First-principles data

r²SCAN+U gives MnTi3V2(PO4)6 (space group R3) a separation of the two highest valence bands in the VBM spin channel of 0.00 eV and a depth of the opposite-spin valence-band top below the VBM of 0.34 eV.